Calculated properties

AlGaIr₄Co₂ in #123
functional: HSE06
volume: 13 Å³ per atom

Ba3In2P4 in C2/c, C on P's site, site 8f at 0.16 0.09 0.57
functional: r²SCAN+rVV10 with HSE06 band edges
emission width at 300 K (electron capture at charge 0): 0.32 eV

K₄RuN₆O₁₂ in #148, hole transport
functional: r²SCAN + spin-orbit coupling
remark: The holes are so heavy that they may hop rather than move in bands, which the calculation assumes
highest power factor over relaxation time (300 K): 0.62 ×10¹⁰ W/(m K² s)
highest power factor over relaxation time (600 K): 0.61 ×10¹⁰ W/(m K² s)
highest power factor over relaxation time (900 K): 1.2 ×10¹⁰ W/(m K² s)

SnHgCu₂Te₃S in #8
functional: r2SCAN
formation energy: -0.2 eV per atom

Au₆Zr₂Sc in #12
functional: r2SCAN
states at the Fermi level: 0.36 per eV per atom

Zr₃SiO₈ in #121
functional: DSH
calculated band gap: 6.8 eV

Y2Fe2CP2 in C2/m
functional: r²SCAN + spin-orbit coupling
magnetic anisotropy constant: 0.70 MJ/m³
magnetic anisotropy energy: 0.24 meV per magnetic atom

Ga₂ZrMg in #123
functional: PBEsol
elastic constant C13: 61.11 GPa
elastic constant C33: 183.6 GPa
elastic constant C44: 67.26 GPa
Drude plasma energy (mean over directions): 5.473 eV
Drude plasma energy (in the basal plane): 5.287 eV
Drude plasma energy (along c): 5.828 eV